GGA-PBEsol run on tetragonal Ba5In in P4/mmm finished: unit cell volume = 307.3 Å³, number of atoms in the cell = 6
r²SCAN run on tetragonal Cs2MnSnTe4 in I-42m finished: unit cell volume = 637.6 Å³, number of atoms in the cell = 16, volume per atom = 39.85 Å³
r²SCAN run on tetragonal cobalt niobate in P4_2/mnm finished: unit cell volume = 205.0 Å³, number of formula units Z = 2
SG4 run on orthorhombic Al4La3 in Immm finished: unit cell volume (Z = 2) = 373.5 Å³, volume per atom = 26.68 Å³
r2SCAN+U run on monoclinic Ga3O6Ti in P2_1/m finished: unit cell volume = 217.8 Å³, number of atoms in the cell = 20, volume per atom = 10.89 Å³
r²SCAN run on Pt5Ga2 in Ibam finished: unit cell volume = 426.7 Å³, number of atoms in the cell = 28, volume per atom = 15.24 Å³
HISS+SOC run on monoclinic InZn in C2/m finished: unit cell volume = 82.56 Å³, number of atoms in the cell = 4
r2SCAN+rVV10 run on monoclinic As5N2Sr12 in C2/m finished: unit cell volume = 1243 Å³, number of formula units Z = 2
r2SCAN+rVV10 run on orthorhombic ordered GeS0.5Se0.5 in Pmn2_1 finished: unit cell volume = 179.9 Å³, number of atoms in the cell = 8
TM run on hexagonal AlIrY in P-62m finished: unit cell volume (Z = 3) = 169.1 Å³, volume per atom = 18.79 Å³
GGA-PBE run on trigonal As2Mg2Sr in P-3m1 finished: unit cell volume = 127.3 Å³, number of atoms in the cell = 5
r2SCAN+rVV10 run on rhombohedral O3PtZn in R-3 finished: unit cell volume (hexagonal axes) = 321.9 Å³, number of formula units Z = 6, volume per atom = 10.73 Å³